formula & space group & theory & remark & result \\
\hline
Pt3Ni2Sr & P6/mmm & DFT (r2SCAN) & - & average spin moment m_s per Ni site including the moments it induces 0.59 μ_B \\
IrFeLi4O6 & C2 & r²SCAN+U & Some of its fitted couplings may be false, so none of these values can be relied on & average spin moment m_s per Fe site including the moments it induces 5 μ_B; average spin moment m_s per Ir site including the moments it induces 2 μ_B \\
Cr2Se3 & R-3c & DFT (r2SCAN) & - & average spin moment m_s per Cr site including the moments it induces 3 μ_B \\
Mn2F7 & C2/c & r²SCAN+U+rVV10 & - & average spin moment m_s per Mn site including the moments it induces 3.5 μ_B \\
CoBaP & Cmce & DFT (r2SCAN) & - & average spin moment m_s per Co site including the moments it induces 0.78 μ_B \\
K3Ag2NiF9 & P-3m1 & DFT (r2SCAN) & - & average spin moment m_s per Ag site including the moments it induces 0.78 μ_B; average spin moment m_s per Ni site including the moments it induces 1.57 μ_B \\
PdNiTlF5 & Imma & r²SCAN+U & - & average spin moment m_s per Ni site including the moments it induces 2 μ_B \\
MnLiRb2Br6 & P-3m1 & DFT (r2SCAN) & - & average spin moment m_s per Mn site including the moments it induces 3.99 μ_B \\